DFT results

[DFT-r2SCAN] K₃Hg₂ (space group Immm): energy above the convex hull = 20 meV/atom, cohesive energy per atom = 0.89 eV atom⁻¹, N(EF) = 0.62 per eV per atom, bare electronic specific heat coefficient γ = 7.30 mJ/(mol K²), calculated density = 4.11 g cm⁻³, formation energy per atom including spin-orbit coupling = -0.211 eV atom⁻¹
[r2SCAN+U+rVV10] RbBaFe2Cl8 (space group C2/m): energy above the convex hull = 105 meV/atom, N(EF) = 0.72 per eV per atom, bare electronic specific heat coefficient γ = 20.5 mJ/(mol K²), calculated density = 2.83 g cm⁻³
[r2SCAN+rVV10] PbCe₄S₈ (space group C2/m): energy above the convex hull = 156 meV/atom, cohesive energy per atom = 5.32 eV atom⁻¹, N(EF) = 1.59 per eV per atom, bare electronic specific heat coefficient γ = 48.6 mJ/(mol K²), calculated density = 4.37 g cm⁻³, formation energy per atom including spin-orbit coupling = -1.836 eV atom⁻¹
[DFT-r2SCAN] Yb₃Ag₂ (space group P4/mbm): energy above the convex hull = 0.0 meV/atom, cohesive energy per atom = 2.67 eV atom⁻¹, N(EF) = 0.98 per eV per atom, bare electronic specific heat coefficient γ = 11.55 mJ/(mol K²), calculated density = 9.19 g cm⁻³, formation energy per atom including spin-orbit coupling = -0.315 eV atom⁻¹ [measured: density = 8.56 g/cm³ (U3Si2 type, X-ray density, X-ray diffraction)]
[DFT-r2SCAN] Y₄Ru₃Pt (space group P4/mmm): energy above the convex hull = 21 meV/atom, cohesive energy per atom = 5.70 eV atom⁻¹, N(EF) = 0.48 per eV per atom, bare electronic specific heat coefficient γ = 8.96 mJ/(mol K²), calculated density = 8.93 g cm⁻³, formation energy per atom including spin-orbit coupling = -0.558 eV atom⁻¹
[DFT-r2SCAN] ScZnGa₆ (space group Cmmm): energy above the convex hull = 121 meV/atom, cohesive energy per atom = 2.96 eV atom⁻¹, N(EF) = 0.33 per eV per atom, bare electronic specific heat coefficient γ = 6.24 mJ/(mol K²), calculated density = 6.28 g cm⁻³
[DFT-r2SCAN] K3ScZr2S6 (space group C2/m): energy above the convex hull = 13 meV/atom, cohesive energy per atom = 4.81 eV atom⁻¹, N(EF) = 0.41 per eV per atom, bare electronic specific heat coefficient γ = 11.5 mJ/(mol K²), calculated density = 3.28 g cm⁻³
[DFT-r2SCAN] BiIn₂WO₈ (space group Cmmm): energy above the convex hull = 70 meV/atom, cohesive energy per atom = 4.93 eV atom⁻¹, N(EF) = 0.12 per eV per atom, bare electronic specific heat coefficient γ = 3.5 mJ/(mol K²), calculated density = 7.99 g cm⁻³, formation energy per atom including spin-orbit coupling = -1.734 eV atom⁻¹